Calculated properties

r2SCAN with HSE06 band edges run on rocksalt CdS, holmium replacing cadmium (remark: Its formation energy is below zero at every Fermi level, so either the crystal takes up this defect in bulk, or a competing phase that would limit it isn't listed; 4f levels left out) finished: (+/0) thermodynamic transition level above the valence band edge = 1.23 eV, (+/0) thermodynamic transition level below the conduction band edge = 0.00 eV
r²SCAN run on rhombohedral Ni3Co3Te8 in R-3m, #166 finished: net magnetic moment μ = 0.00 μ_B/atom
r2SCAN+U run on Ba5V5O14 in C2/m, neutral O vacancy, site 4i at 0.33 0 0.01, O-rich finished: change in total magnetization = 0.0 μB
PBEsol run on monoclinic Pd4Co4Si3Ge in Pm, #6 finished: density of states within about 0.4 eV of the Fermi energy = 0.707 states/eV per atom, spin polarization near E_F = -27.28 %, largest single-site spin moment (m_max) = 0.697 μB